| formula | space group | case | method | remark | result |
|---|---|---|---|---|---|
| AlGaN$_2$(0001) contacted by Cu$_2$Sb | - | - | r²SCAN with HSE06 band edges | this method failed its lab check | electron barrier 1.68 eV; hole barrier 2.50 eV |
| WNiMg$_2$O$_6$ | R3, No. 146 | at T = 300 K | r²SCAN+U | - | cubic forces at classical thermal displacements percent of harmonic 16; four phonon percent of heat carrying phonons scattering 5; tunnelling percent of conductivity 4 |